DFT results

## CaCuO$_{2}$ (P4/mmm), at 5 GPa
DFT (PBEsol) results
lowest zone-center optical phonon frequency (negative if imaginary): 140.4 cm⁻¹
phonon-limited in-plane resistivity ρ$_{ab}$ at 300 K: 3.678 micro-ohm cm
phonon-induced electrical resistivity in the c direction at 300 K: 180.7 micro-ohm cm
electron-phonon coupling constant λ: 0.103
electronic mean free path at T = 300 K: 34.67 nm

## BaGeN$_{2}$ (Cmce)
DFT (PBE) results
computed smallest valence-to-conduction band separation at the same k-point: 2.06 eV

## CeU$_{2}$O$_{6}$ (P3m1)
r²SCAN+U results
ρ: 9.54 g cm⁻³

## ordered BaTe$_{0.5}$S$_{0.5}$ (P4/mmm)
DFT (PBEsol) results
static dielectric constant: 26.4

## Li$_{4}$RhH$_{4}$ (I4/m)
DFT (r2SCAN) results
phonon-limited electrical resistivity at 300 K in the lowest-resistivity direction: 9.95 micro-ohm cm

## Mn2AsTe (I4/mmm)
r²SCAN+rVV10 results
maximum local moment m$_{max}$: 3.97 μ_B
saturation magnetization: 0.00 T
energetic preference for ferromagnetism over the lowest-lying alternative ordering: -343 meV per magnetic atom

## KCaCrF$_{6}$ (R3)
r²SCAN+U results
ρ: 2.87 g cm⁻³
energy above the lowest-energy combination of other phases: 22 meV atom⁻¹

## KLuHgTe$_{3}$ (Cmcm)
DFT (r2SCAN) results
formation enthalpy: -1.09 eV per atom